Task: estimate the r²SCAN result for As1 Ho1 Pt1 [#194].
Answer: As EFG V_zz -10.00 10²¹ V/m², η_Q(As) 0.00, ⁷⁵As NQR frequency 37.6 MHz and C_Q(⁷⁵As) 75.2 MHz